With r2SCAN+rVV10, we obtain for Ca6Bi3As (P2_1/c) a mean Bader charge (Ca) of 1.40 e, a mean Bader charge (Bi) of -2.08 e and a mean Bader charge (As) of -2.16 e.

Calculations on Zn2PaNpO8 (C2/m) with DFT-r2SCAN yield a mean Bader charge (Zn) of 1.41 e, a mean Bader charge (Pa) of 2.98 e, a mean Bader charge (Np) of 2.96 e and a mean Bader charge (O) of -1.10 e.

With DFT-r2SCAN, we obtain for PtBeSi (Pnma) a mean Bader charge (Pt) of -2.39 e, a mean Bader charge (Be) of 1.60 e and a mean Bader charge (Si) of 0.78 e.

With DFT-r2SCAN, we obtain for YNiRh2B (P4/mmm) a mean Bader charge (Y) of 1.74 e, a mean Bader charge (Ni) of -0.19 e, a mean Bader charge (Rh) of -0.68 e and a mean Bader charge (B) of -0.19 e.

With DFT-r2SCAN, we obtain for Ru2Sn3 (Pcca) a mean Bader charge (Ru) of -0.64 e and a mean Bader charge (Sn) of 0.42 e.

Calculations on Ta6IrSn (Pm-3) with DFT-r2SCAN yield a mean Bader charge (Ta) of 0.53 e, a mean Bader charge (Ir) of -2.22 e and a mean Bader charge (Sn) of -0.95 e.

Calculations on K2CO3 (P21/c) with DFT-r2SCAN yield a mean Bader charge (K) of 0.87 e, a mean Bader charge (C) of 2.31 e and a mean Bader charge (O) of -1.35 e.

Calculations on Rh2IrZn (P4/mmm) with DFT-r2SCAN yield a mean Bader charge (Rh) of -0.17 e, a mean Bader charge (Ir) of -0.05 e and a mean Bader charge (Zn) of 0.38 e.

Calculations on HfCoPd2 (P4/mmm) with DFT-r2SCAN yield a mean Bader charge (Hf) of 1.73 e, a mean Bader charge (Co) of -0.18 e and a mean Bader charge (Pd) of -0.78 e.

With DFT-r2SCAN, we obtain for cubic Laves phase TaBe2 a mean Bader charge (Ta) of 0.04 e and a mean Bader charge (Be) of -0.02 e.

With r2SCAN+rVV10, we obtain for K2PdCl4 (P4/mmm) a mean Bader charge (K) of 0.86 e, a mean Bader charge (Pd) of 0.63 e and a mean Bader charge (Cl) of -0.59 e.

Calculations on CsS2AtO8 (C2/m) with DFT-r2SCAN yield a mean Bader charge (Cs) of 0.93 e, a mean Bader charge (S) of 4.01 e, a mean Bader charge (At) of 1.87 e and a mean Bader charge (O) of -1.35 e.